| Formula | Symmetry | Functional | Result |
|---|---|---|---|
| orthorhombic Na4TlI5 | Immm, orthorhombic | rev-vdW-DF2 | cell volume V (Z = 2) 708.9 Å³ |
| rhombohedral Mg2PbHg4S7 | R3m, rhombohedral | HSE06 hybrid DFT | volume of the unit cell (hexagonal axes) 1101 Å³; number of formula units Z 3 |
| orthorhombic AgScSnSe3 | Pnma, orthorhombic | r²SCAN+rVV10 | conventional cell volume (Z = 4) 589.7 Å³; volume per atom 24.57 Å³ |
| orthorhombic SnSiO4 | C2221, orthorhombic | MACE-MPA-0 (machine-learned potential) | unit-cell volume 430.3 Å³; number of formula units Z 4 |
| trigonal La2Pd6Zn | P-3m1, trigonal | r2SCAN meta-GGA | volume of the unit cell 170.3 Å³; number of atoms in the cell 9; volume per atom 18.92 Å³ |
| monoclinic MnZnCl2 | C2/m, monoclinic | HISS | unit cell volume 237.7 Å³; number of atoms in the cell 8 |
| trigonal SrCu2As2 | P-3m1, trigonal | r2SCAN meta-GGA | volume of the unit cell (Z = 1) 103.1 Å³ |
| tetragonal Ga2AlP3 | I-4m2, tetragonal | DFT-LDA | unit cell volume 241.0 Å³; number of atoms in the cell 12 |
| hcp Ru | P63/mmc | MS2 | conventional cell volume (2 atoms) 26.72 Å³ |
| LuS | P63/mmc | r2SCAN meta-GGA | cell volume 78.64 Å³; number of formula units Z 2; volume per atom 19.66 Å³ |
| orthorhombic Ta3Re2B2 | Cmmm, orthorhombic | r2SCAN meta-GGA | unit-cell volume 183.8 Å³; number of formula units Z 2 |
| LiBi(TeO3)2 | Pc | r2SCAN meta-GGA | unit cell volume (20 atoms) 317.0 Å³; volume per atom 15.85 Å³ |
| Ni4GeSi3 | Pm | RPBE | unit-cell volume 102.8 Å³; number of atoms in the cell 8; volume per atom 12.86 Å³ |
| chalcopyrite ZnSnAs2 | I-42d | PET-OMAD-S (machine-learned potential) | unit cell volume 401.0 Å³; number of atoms in the cell 16 |
| rock-salt AlAs | Fm-3m | PET-OMAD-S (machine-learned potential) | volume of the conventional unit cell 144.1 Å³; number of formula units Z 4; volume per atom 18.01 Å³ |
| rocksalt scandium nitride | - | GGA-PBE | unit cell volume 91.81 Å³; number of atoms in the cell 8; volume per atom 11.48 Å³ |
| rhombohedral Sr2AsPS6 | R3, rhombohedral | r²SCAN+D3(BJ) | unit cell volume (hexagonal axes, 30 atoms) 759.7 Å³; volume per atom 25.32 Å³ |
| tetragonal Nb4CN2 | I-4m2, tetragonal | PET-OMat-S (machine-learned potential) | volume of the conventional unit cell 174.0 Å³; number of formula units Z 2 |
| MgSe2 | R-3m | r2SCAN meta-GGA | volume of the unit cell (hexagonal axes, Z = 3) 222.3 Å³ |
| B20 PtAl | P213 | r²SCAN+rVV10 | volume of the conventional unit cell 115.2 Å³; number of atoms in the cell 8 |
| Fe2WO6 | Aea2 | r²SCAN+U | conventional cell volume (36 atoms) 524.5 Å³ |
| monoclinic Hf4Ti2SiGe3 | Cm, monoclinic | HSE06 hybrid DFT | volume of the conventional unit cell 359.9 Å³; number of formula units Z 2; volume per atom 18.00 Å³ |
| CoNi3Cu2In2 | Fmmm | GGA-PBEsol | unit cell volume (32 atoms) 408.0 Å³ |
| CdZnSe2 | P-4m2 | GGA-PBEsol | unit-cell volume (4 atoms) 100.7 Å³; volume per atom 25.18 Å³ |